Values from experiment

## LuCo2 (zero field, at 0 K)
Experimental results
Sommerfeld coefficient: 26.55 mJ/(mol K²)

## Zr (normal state, high-purity sample)
Experimental results
Sommerfeld coefficient: 2.8 mJ/(mol K²)

## LuAl3
Experimental results
Sommerfeld coefficient: 4 mJ/(mol K²)

## UPt3 (normal state, sample with Tc 0.50 K)
Experimental results
Sommerfeld coefficient: 460 mJ/(mol K²)

## Ce2Au3Sn6 (polycrystal, C/T fit from 6 to 10 K, above the Néel temperature; heavy fermion)
Experimental results
Sommerfeld coefficient: 700 mJ/(mol K²)

## ScB2
Experimental results
Sommerfeld coefficient: 2.199 mJ/(mol K²)

## Nb3Ge (Pm-3n, A15, average of several measurements, Tc = 21.5 K)
Experimental results
Sommerfeld coefficient: 32.4 mJ/(mol K²)

## SmOs4Sb12
Experimental results
Sommerfeld coefficient: 881 mJ/(mol K²)

## Sc (P63/mmc, hcp (α))
Experimental results
Sommerfeld coefficient: 10.337 mJ/(mol K²)

## UGe2 (ferromagnetic state, ambient pressure)
Experimental results
Sommerfeld coefficient: 35.1 mJ/(mol K²)

## SnMo6S8 (Chevrel)
Experimental results
Sommerfeld coefficient: 84 mJ/(mol K²)

## TaC (nearly stoichiometric composition)
Experimental results
Sommerfeld coefficient: 3.2 mJ/(mol K²)

## Th
Experimental results
Sommerfeld coefficient: 4.68 mJ/(mol K²)

## LaNi3Cu2 (polycrystal)
Experimental results
Sommerfeld coefficient: 16.14 mJ/(mol K²)

## HfN
Experimental results
Sommerfeld coefficient: 2.72 mJ/(mol K²)

## PrNi5 (hexagonal)
Experimental results
Sommerfeld coefficient: 40.02 mJ/(mol K²)

## PdBi2 (I4/mmm, β)
Experimental results
Sommerfeld coefficient: 7.56 mJ/(mol K²)

## SrFe2P2
Experimental results
Sommerfeld coefficient: 11.6 mJ/(mol K²)

## MnSi (early sample of moderate quality)
Experimental results
Sommerfeld coefficient: 38 mJ/(mol K²)

## PrBa2Cu3O6.9 (linear term fitted below Pr magnetic ordering, 0.6 to 5 K)
Experimental results
Sommerfeld coefficient: 118 mJ/(mol K²)

## Mg2Si0.8Sn0.2 (polycrystal, 1.7e+20 carriers per cm³, n-type, Sb-doped, Mg excess)
Experimental results
Sommerfeld coefficient: 0.33 mJ/(mol K²)

## Ce1.5Nd1.5Al (polycrystal, hexagonal, zero field, fit up to 20 K with magnon term)
Experimental results
Sommerfeld coefficient: 190.8 mJ/(mol K²)

## Mo (isotope 92Mo, reprocessed to remove carbon, calorimetric)
Experimental results
Sommerfeld coefficient: 1.75 mJ/(mol K²)

## Al (fcc)
Experimental results
Sommerfeld coefficient: 1.26 mJ/(mol K²)

## CeAl3 (heavy-fermion state, below 1 K)
Experimental results
Sommerfeld coefficient: 1600 mJ/(mol K²)

## CaRu0.6Mn0.4O3 (ceramic, orthorhombic distorted perovskite)
Experimental results
Sommerfeld coefficient: 38 mJ/(mol K²)

## LaRhSi3 (I4mm, BaNiSn3 type)
Experimental results
Sommerfeld coefficient: 6.05 mJ/(mol K²)

## Ce5Rh3 (from paramagnetic range above ordering, zero field)
Experimental results
Sommerfeld coefficient: 649.6 mJ/(mol K²)

## Pr
Experimental results
Sommerfeld coefficient: 20 mJ/(mol K²)

## UAu2In (Fm-3m, MnCu2Al type, low-temperature C/T, lowest T or extrapolated to 0 K)
Experimental results
Sommerfeld coefficient: 60 mJ/(mol K²)

## CePd2In (electronic C/T well below Neel temperature, antiferromagnetic state)
Experimental results
Sommerfeld coefficient: 136.8 mJ/(mol K²)

## UAs (uncertain, no data below 5 K)
Experimental results
Sommerfeld coefficient: 53 mJ/(mol K²)